According to r²SCAN, monoclinic CuAgF4 [P21/c, monoclinic] has a B/G ratio of 2.48, a longitudinal wave velocity of 3.86 km/s, a shear-wave speed c_s of 1.98 km/s, a v_m of 2.21 km/s, a Θ_D of 280 K and a minimum lattice thermal conductivity of 0.79 W m-1 K-1.

At the r²SCAN level, orthorhombic Al4InCo [Pmma, orthorhombic] (remark: metallic, and in good metals electrons carry most of the heat) shows a B/G ratio of 1.97, a longitudinal wave velocity of 5.85 km/s, a shear-wave speed c_s of 3.22 km/s, a v_m of 3.59 km/s, a Θ_D of 420 K and a minimum lattice thermal conductivity of 1.1 W m-1 K-1.

At the r²SCAN+U level, trigonal Sn2NiBa3O9 [P-3m1, trigonal] shows a B/G ratio of 1.38, a longitudinal wave velocity of 5.61 km/s, a shear-wave speed c_s of 3.40 km/s, a v_m of 3.76 km/s, a Θ_D of 470 K and a minimum lattice thermal conductivity of 1.2 W m-1 K-1.

At the r²SCAN+rVV10 level, monoclinic LiB2N2H11 [P21/c, monoclinic] shows a B/G ratio of 1.90, a longitudinal wave velocity of 5.27 km/s, a shear-wave speed c_s of 2.93 km/s, a v_m of 3.27 km/s, a Θ_D of 497 K and a minimum lattice thermal conductivity of 1.6 W m-1 K-1.

According to r²SCAN+rVV10, monoclinic SiSeS [P21/c, monoclinic] has a B/G ratio of 1.80, a longitudinal wave velocity of 3.10 km/s, a shear-wave speed c_s of 1.75 km/s, a v_m of 1.95 km/s, a Θ_D of 198 K and a minimum lattice thermal conductivity of 0.43 W m-1 K-1.

According to r²SCAN+U, tetragonal Mn3Sr4O8Cl2 [I4/mmm, tetragonal] has a B/G ratio of 1.32, a longitudinal wave velocity of 5.54 km/s, a shear-wave speed c_s of 3.40 km/s, a v_m of 3.76 km/s, a Θ_D of 462 K and a minimum lattice thermal conductivity of 1.2 W m-1 K-1.

According to r²SCAN, Y2HfNbN4 [P2/m] (remark: metallic, and in good metals electrons carry most of the heat) has a B/G ratio of 1.46, a longitudinal wave velocity of 7.27 km/s, a shear-wave speed c_s of 4.35 km/s, a v_m of 4.81 km/s, a Θ_D of 616 K and a minimum lattice thermal conductivity of 1.6 W m-1 K-1.

At the r²SCAN level, YRuAsO [P4/nmm] (remark: metallic, and in good metals electrons carry most of the heat) shows a B/G ratio of 2.22, a longitudinal wave velocity of 5.06 km/s, a shear-wave speed c_s of 2.69 km/s, a v_m of 3.00 km/s, a Θ_D of 352 K and a minimum lattice thermal conductivity of 0.90 W m-1 K-1.

According to r²SCAN, trigonal NbSc2Ba3O9 [P-3m1, trigonal] (remark: metallic, and in good metals electrons carry most of the heat) has a B/G ratio of 1.75, a longitudinal wave velocity of 6.69 km/s, a shear-wave speed c_s of 3.81 km/s, a v_m of 4.24 km/s, a Θ_D of 521 K and a minimum lattice thermal conductivity of 1.4 W m-1 K-1.

According to r²SCAN, CaAg2RhF8 [P2/m] has a B/G ratio of 2.16, a longitudinal wave velocity of 3.49 km/s, a shear-wave speed c_s of 1.87 km/s, a v_m of 2.09 km/s, a Θ_D of 258 K and a minimum lattice thermal conductivity of 0.69 W m-1 K-1.

According to r²SCAN, trigonal Al6PtLa2 [P-3m1, trigonal] (remark: metallic, and in good metals electrons carry most of the heat) has a B/G ratio of 2.46, a longitudinal wave velocity of 4.58 km/s, a shear-wave speed c_s of 2.35 km/s, a v_m of 2.63 km/s, a Θ_D of 286 K and a minimum lattice thermal conductivity of 0.69 W m-1 K-1.

At the r²SCAN+rVV10 level, orthorhombic CuGdSrSe3 [Pnma, orthorhombic] shows a B/G ratio of 1.84, a longitudinal wave velocity of 3.84 km/s, a shear-wave speed c_s of 2.15 km/s, a v_m of 2.40 km/s, a Θ_D of 246 K and a minimum lattice thermal conductivity of 0.54 W m-1 K-1.

According to r²SCAN+U, CaNiPd3O8 [R-3m] has a B/G ratio of 1.83, a longitudinal wave velocity of 5.34 km/s, a shear-wave speed c_s of 3.00 km/s, a v_m of 3.34 km/s, a Θ_D of 419 K and a minimum lattice thermal conductivity of 1.1 W m-1 K-1.

According to r²SCAN+rVV10, rhombohedral PtIrBa3 [R-3m, rhombohedral] (remark: metallic, and in good metals electrons carry most of the heat) has a B/G ratio of 3.41, a longitudinal wave velocity of 2.12 km/s, a shear-wave speed c_s of 0.97 km/s, a v_m of 1.09 km/s, a Θ_D of 95 K and a minimum lattice thermal conductivity of 0.19 W m-1 K-1.

At the r²SCAN+rVV10 level, cubic Sn2Sr6NSe [Fm-3m, cubic] (remark: metallic, and in good metals electrons carry most of the heat) shows a B/G ratio of 1.63, a longitudinal wave velocity of 4.08 km/s, a shear-wave speed c_s of 2.37 km/s, a v_m of 2.63 km/s, a Θ_D of 245 K and a minimum lattice thermal conductivity of 0.48 W m-1 K-1.

At the r²SCAN+U level, trigonal IrFeLaO6 [P312, trigonal] shows a B/G ratio of 2.87, a longitudinal wave velocity of 5.54 km/s, a shear-wave speed c_s of 2.70 km/s, a v_m of 3.03 km/s, a Θ_D of 380 K and a minimum lattice thermal conductivity of 1.1 W m-1 K-1.

At the r²SCAN level, Ni5Se8 [F-43m] (remark: metallic, and in good metals electrons carry most of the heat) shows a B/G ratio of 2.57, a longitudinal wave velocity of 4.14 km/s, a shear-wave speed c_s of 2.10 km/s, a v_m of 2.35 km/s, a Θ_D of 264 K and a minimum lattice thermal conductivity of 0.66 W m-1 K-1.

At the r²SCAN+rVV10 level, monoclinic (NH4)2SrFe(CN)6·2H2O [C2/c, monoclinic] shows a B/G ratio of 3.15, a longitudinal wave velocity of 5.27 km/s, a shear-wave speed c_s of 2.49 km/s, a v_m of 2.80 km/s, a Θ_D of 377 K and a minimum lattice thermal conductivity of 1.2 W m-1 K-1.

At the r²SCAN level, trigonal Ir2EuP2 [P3221, trigonal] shows a B/G ratio of 2.74, a longitudinal wave velocity of 4.52 km/s, a shear-wave speed c_s of 2.24 km/s, a v_m of 2.51 km/s, a Θ_D of 284 K and a minimum lattice thermal conductivity of 0.72 W m-1 K-1.

According to r²SCAN, tetragonal Ni4ZrAs2 [P42/mnm, tetragonal] (remark: metallic, and in good metals electrons carry most of the heat) has a B/G ratio of 2.61, a longitudinal wave velocity of 5.74 km/s, a shear-wave speed c_s of 2.89 km/s, a v_m of 3.24 km/s, a Θ_D of 409 K and a minimum lattice thermal conductivity of 1.2 W m-1 K-1.

At the r²SCAN level, monoclinic Mo6ZrRb8O24 [C2/m, monoclinic] shows a B/G ratio of 2.52, a longitudinal wave velocity of 3.27 km/s, a shear-wave speed c_s of 1.66 km/s, a v_m of 1.86 km/s, a Θ_D of 210 K and a minimum lattice thermal conductivity of 0.53 W m-1 K-1.

According to r²SCAN+U, VSbO2 [C2/m] (remark: metallic, and in good metals electrons carry most of the heat) has a B/G ratio of 2.58, a longitudinal wave velocity of 5.90 km/s, a shear-wave speed c_s of 2.98 km/s, a v_m of 3.34 km/s, a Θ_D of 415 K and a minimum lattice thermal conductivity of 1.1 W m-1 K-1.

According to r²SCAN, hexagonal SnV [P6/mmm, hexagonal] (remark: metallic, and in good metals electrons carry most of the heat) has a B/G ratio of 1.30, a longitudinal wave velocity of 5.05 km/s, a shear-wave speed c_s of 3.11 km/s, a v_m of 3.43 km/s, a Θ_D of 374 K and a minimum lattice thermal conductivity of 0.84 W m-1 K-1.

According to r²SCAN+U, monoclinic SnFeMgF6 [C2, monoclinic] has a B/G ratio of 2.81, a longitudinal wave velocity of 4.71 km/s, a shear-wave speed c_s of 2.31 km/s, a v_m of 2.60 km/s, a Θ_D of 320 K and a minimum lattice thermal conductivity of 0.89 W m-1 K-1.